Ca7AgV8O16 (No. 5); DFT (r2SCAN); shear modulus: 89 GPa; Young's modulus: 224 GPa
Rh5Pt4 (No. 139); DFT (r2SCAN) (remark: metallic, and in good metals electrons carry most of the heat); bulk over shear modulus: 2.29; longitudinal sound speed: 5.16 km/s; transverse sound speed: 2.71 km/s; mean sound speed: 3.03 km/s; Debye temperature: 371 K; minimum lattice thermal conductivity: 0.99 W/(m K)
Rb2InGaF6 (R-3); DFT (r2SCAN); energy above hull: 54 meV/atom; cohesive energy: 3.97 eV/atom; density: 4.38 g/cm³
Cs3ZnMn2Cl9 (No. 160); r2SCAN+U+rVV10; field gradient Vzz (Zn): 0.072 ×10²¹ V/m²; field gradient's asymmetry (Zn): 0.16; quadrupole coupling size (Zn): 0.212 MHz; highest NQR line (Zn): 0.063 MHz